DFT results

Formula, Symmetry, Theory, Result, measured
C14H11N3O2, "P-1, no. 2", r²SCAN+rVV10, electron m* (∥ a) 4.0 m_0, -
NpI3Cl, Cmcm, r²SCAN+rVV10, electron m* (∥ a) 5.0 m_0, -
CsBeScSe3, "Cmcm, no. 63", r²SCAN+rVV10, electron m* (∥ a) 0.45 m_0; electron effective mass along c 0.82 m_0; effective mass of electrons along the crystallographic b axis 11 m_0, -
Rb3PbGe2Cl9, "P-3m1, no. 164", r²SCAN+rVV10, conduction-band effective mass parallel to the ab plane 0.35 m_0; electron effective mass along c 0.32 m_0, -
Tl2Cu2ZrSe4, "C2/m, no. 12", DFT (r2SCAN), effective mass of electrons along the crystallographic b axis 0.23 m_0; electron mass 23° off the c-axis 0.67 m_0; electron m* at 9° relative to [101] 2.8 m_0, -
NbP2S6, "P1, no. 1", r²SCAN+rVV10, electron m* at 12° relative to [101] 1.2 m_0; electron m* at 20° relative to [11−1] 1.8 m_0; electron m* at 19° relative to [1−1−1] 3.7 m_0, -
BiAsO4, "I41/amd, no. 141", DFT (r2SCAN), conduction-band effective mass parallel to the ab plane 1.1 m_0; electron effective mass along c 2.2 m_0, -
CaFeF6, "P-1, no. 2", r²SCAN+U, electron m* at 20° relative to [1−1−1] 8.3 m_0; electron m* at 18° relative to [101] 13 m_0; me* along [11−1] 34 m_0, -
Zn2SiO4, "I-42m, no. 121", DFT (r2SCAN), conduction-band effective mass parallel to the ab plane 0.38 m_0; electron effective mass along c 0.37 m_0, -
Cs2RhCl4F2, "C2/m, no. 12", r²SCAN+rVV10, electron mass 6° off the c-axis 10 m_0; CB effective mass me* at 6° from the a* direction 15 m_0; effective mass of electrons along the crystallographic b axis 20 m_0, -
Cs2SnI5Cl, "I4mm, no. 107", r²SCAN+rVV10, conduction-band effective mass parallel to the ab plane 0.25 m_0; electron effective mass along c 0.29 m_0, -
KZnAlF6, Pnma, DFT (r2SCAN), electron m* (∥ a) 0.55 m_0; electron effective mass along c 0.59 m_0; effective mass of electrons along the crystallographic b axis 0.60 m_0, -
SrCd3Cl8, "R-3m, no. 166", r²SCAN+rVV10, conduction-band effective mass parallel to the ab plane 0.39 m_0; electron effective mass along c 0.46 m_0, -
Rb2Pb2Te2S, C2/m, r²SCAN+rVV10, electron mass 18° off the c-axis 0.31 m_0; effective mass of electrons along the crystallographic b axis 0.78 m_0; CB effective mass me* at 18° from the a* direction 2.5 m_0, -
Cd(NH3)2Br2, "C2/m, no. 12", r²SCAN+rVV10, effective mass of electrons at an angle of 10° to the normal of the ab plane 0.32 m_0; effective mass of electrons along the crystallographic b axis 0.33 m_0; effective mass of electrons at an angle of 10° to the crystallographic a axis 0.37 m_0, -
TlScP2S6, "Fdd2, no. 43", r²SCAN+rVV10, electron m* (∥ a) 4.6 m_0; electron effective mass along c 5.4 m_0; effective mass of electrons along the crystallographic b axis 6.2 m_0, -
MgSn2O2(PO4)2, "Fdd2, no. 43", DFT (r2SCAN), electron m* (∥ a) 0.42 m_0; electron effective mass along c 0.46 m_0; effective mass of electrons along the crystallographic b axis 0.46 m_0, -
CH3Cl3Sn, "Pnma, no. 62", r²SCAN+rVV10, electron m* (∥ a) 0.73 m_0; effective mass of electrons along the crystallographic b axis 0.73 m_0; electron effective mass along c 0.89 m_0, -
TlMgGaF6, "Imma, no. 74", DFT (r2SCAN), effective mass of electrons along the crystallographic b axis 1.7 m_0; electron m* (∥ a) 2.4 m_0; electron effective mass along c 3.1 m_0, -
Li2HgRhF8, "Cmmm, no. 65", DFT (r2SCAN), effective mass of electrons along the crystallographic b axis 45 m_0, -
Sr4P2O, P21/m, r²SCAN+rVV10, CB effective mass me* at 2° from the a* direction 0.21 m_0; effective mass of electrons along the crystallographic b axis 0.22 m_0; electron mass 2° off the c-axis 0.59 m_0, -
PbWO3(SeO3), P-1, DFT (r2SCAN), electron effective mass me* (12° off the b-axis) 0.83 m_0; effective mass of electrons at an angle of 12° to the crystallographic a axis 1.1 m_0, -
pyrochroite Mn(OH)2, "P-3m1, no. 164", r²SCAN+U+rVV10, conduction-band effective mass parallel to the ab plane 0.40 m_0; electron effective mass along c 0.49 m_0, -
NbO2, "P21/c, no. 14", DFT (r2SCAN), effective mass of electrons along the crystallographic b axis 0.42 m_0; effective mass of electrons at an angle of 25° to the crystallographic a axis 0.64 m_0; effective mass of electrons at an angle of 25° to the normal of the ab plane 1.3 m_0, NbO2 (I41/a): electron mass 13 m_e